Simulation summary

Compound	Space group	Case	Functional	Remark	Result
La3CuSiS7	P63	copper-on-silicon antisite defect, in the growth environment that most promotes this defect	r2SCAN with HSE06 band edges	-	charge-state 0 formation energy (EF at the VB maximum) 1.55 eV; charge-state -2 formation energy (EF at the VB maximum) 3.45 eV; charge-state -3 formation energy (EF at the VB maximum) 5.12 eV
CdZn4Se5	I-4m2	cadmium-on-zinc antisite defect, Wyckoff position 4e (0, 0, 0.39), at the chemical potential limit most favorable to the defect	r2SCAN with HSE06 band edges	-	charge-state 0 formation energy (EF at the VB maximum) 0.09 eV
SrZnSn(PO4)2	P-1	lanthanum atom occupying a strontium lattice site, in the growth environment that most promotes this defect	r2SCAN with HSE06 band edges	-	charge-state +1 formation energy (EF at the VB maximum) -1.59 eV; charge-state 0 formation energy (EF at the VB maximum) 1.22 eV; charge-state -1 formation energy (EF at the VB maximum) 5.11 eV
Ag2MgSiSe3S	Cm	vacancy on the selenium sublattice, Wyck. 2a, frac. coords. 0.66 0 0.25, most defect-favoring growth limit	r2SCAN with HSE06 band edges	-	charge-state +2 formation energy (EF at the VB maximum) 1.03 eV; charge-state +1 formation energy (EF at the VB maximum) 1.74 eV; charge-state 0 formation energy (EF at the VB maximum) 1.93 eV; charge-state -1 formation energy (EF at the VB maximum) 3.37 eV; charge-state -2 formation energy (EF at the VB maximum) 5.27 eV
Rb2K2OI2	I4/mmm	holmium atom occupying a potassium lattice site, in the growth environment that most promotes this defect	r2SCAN+rVV10 with HSE06 band edges	further charges may be stable	charge-state +2 formation energy (EF at the VB maximum) 1.16 eV; charge-state +1 formation energy (EF at the VB maximum) 2.64 eV; charge-state 0 formation energy (EF at the VB maximum) 4.85 eV
zincblende cadmium telluride	F-43m	nitrogen atom occupying a tellurium lattice site, in the growth environment that most promotes this defect	r2SCAN+rVV10 with HSE06 band edges	-	charge-state +1 formation energy (EF at the VB maximum) 4.28 eV; charge-state 0 formation energy (EF at the VB maximum) 3.53 eV; charge-state -1 formation energy (EF at the VB maximum) 3.61 eV
zircon-type scandium vanadate	I41/amd	vacancy on the vanadium sublattice, in the growth environment that most promotes this defect	r2SCAN with HSE06 band edges	further charges may be stable	charge-state +3 formation energy (EF at the VB maximum) 1.05 eV; charge-state +2 formation energy (EF at the VB maximum) 1.83 eV; charge-state +1 formation energy (EF at the VB maximum) 3.66 eV; charge-state 0 formation energy (EF at the VB maximum) 6.17 eV; charge-state -1 formation energy (EF at the VB maximum) 8.60 eV; charge-state -2 formation energy (EF at the VB maximum) 11.65 eV
ZnAu2F8	P21/c	S on F's site, site 4e at 0.44 0.7 0.28, in the growth that favours it most	r2SCAN with HSE06 band edges	-	charge-state +2 formation energy (EF at the VB maximum) 3.23 eV; charge-state +1 formation energy (EF at the VB maximum) 3.42 eV; charge-state 0 formation energy (EF at the VB maximum) 5.10 eV; charge-state -1 formation energy (EF at the VB maximum) 8.37 eV